{"formula": "Cs₂MoBr₂Cl₄", "sg": "I4/mmm, No. 139", "xc": "r²SCAN+U+rVV10", "splitting between the top valence band and the next same-spin band [eV]": 0.00}
{"formula": "Fr₃Ce(PO₄)₂", "sg": "P3̄m1, No. 164", "xc": "r²SCAN+U", "splitting between the top valence band and the next same-spin band [eV]": 2.26, "energy separation between the spin-up and spin-down valence-band maxima [eV]": 2.27}